{"compound": "scandium nickel arsenide ScNiAs", "space_group": "F-43m", "system": "(001)-plane biaxial strain: -1.5%", "method": "r²SCAN", "lowest ω_opt(Γ) (< 0 if imaginary) [1/cm]": 209.4, "isotropic average of the lattice thermal conductivity tensor at 300 K [W/mK]": 16.14, "κL perpendicular to c at 300 K [W/mK]": 16.62, "κL along the c axis at 300 K [W/mK]": 15.18, "directionally averaged lattice thermal conductivity at 300 K without isotope scattering [W/mK]": 16.67}
{"compound": "beta-silicon nitride", "system": "+1.12% [0001]/[11-20] shear strain", "method": "GFN1-xTB (tight binding)", "lowest ω_opt(Γ) (< 0 if imaginary) [1/cm]": 146.1}
{"compound": "In4GaP2Sb3", "space_group": "R3m", "system": "+2% biaxial strain in the (0001) plane, other dimensions held", "method": "SevenNet-l3i5+D3(BJ) (machine-learned potential)", "lowest ω_opt(Γ) (< 0 if imaginary) [1/cm]": 23.40}
{"compound": "W2MoS6", "space_group": "Cm", "method": "rVV10", "lowest ω_opt(Γ) (< 0 if imaginary) [1/cm]": 104.8}
{"compound": "Nb4CN3", "space_group": "Cmm2", "method": "PET-OMat-S (machine-learned potential)", "lowest ω_opt(Γ) (< 0 if imaginary) [1/cm]": 214.3}
{"compound": "Rb2Li4PSb", "space_group": "Pmm2", "system": "on the lattice of Cs2Li4PSb", "method": "PET-MAD-S 1.6 (machine-learned potential)", "lowest ω_opt(Γ) (< 0 if imaginary) [1/cm]": 38.74}
{"compound": "CH4 (methane)", "space_group": "C2/c", "system": "under 4 GPa pressure", "method": "rVV10", "lowest ω_opt(Γ) (< 0 if imaginary) [1/cm]": 118.5}
{"compound": "Ti-Ag-Pd-Ga compound Ti2AgPdGa2", "space_group": "P-6m2", "system": "under 12 GPa pressure", "method": "GGA-PBEsol", "lowest ω_opt(Γ) (< 0 if imaginary) [1/cm]": 81.64}
{"compound": "iridium boride Ir4B", "space_group": "R-3m", "method": "PET-OMAD-S (machine-learned potential)", "lowest ω_opt(Γ) (< 0 if imaginary) [1/cm]": 90.75}
{"compound": "cesium gold iodide Cs3Au2I", "space_group": "Immm", "system": "-1% strain applied along the [001] axis", "method": "GGA-PBEsol", "lowest ω_opt(Γ) (< 0 if imaginary) [1/cm]": 24.90}
{"compound": "potassium indium bromide K3In2Br5", "space_group": "I4/mmm", "system": "+1.12% [110]/[001] shear strain", "method": "r²SCAN", "lowest ω_opt(Γ) (< 0 if imaginary) [1/cm]": 12.00}
{"compound": "Y-Fe-Ni compound Y3FeNi2", "space_group": "P4/mmm", "method": "GGA-PBEsol", "lowest ω_opt(Γ) (< 0 if imaginary) [1/cm]": 64.57}